DFT results

orthorhombic KTaB2O6 in Pmn21, n-type carriers by HSE06+SOC -> Seebeck coefficient (1e+18 cm⁻³ doping, 300 K) -538 μV/K, Seebeck coefficient (1e+19 cm⁻³ doping, 300 K) -341 μV/K, Seebeck coefficient (1e+20 cm⁻³ doping, 300 K) -162 μV/K, Seebeck coefficient (1e+21 cm⁻³ doping, 300 K) -55 μV/K
tetragonal Ag5FI4 in I4/mmm by GFN1-xTB (tight binding) (remark: without LO-TO splitting) -> highest optical phonon frequency at Γ 169 cm⁻¹
cryolite-type K3YF6 in P21/c by r2SCAN -> bulk elastic modulus 34 GPa
BiTeCl on ZrSe3 by r²SCAN+rVV10 -> adhesion energy 11.6 meV/Å^2, interfacial distance 3.38 Å, interface dipole (ID) 0.0178 eV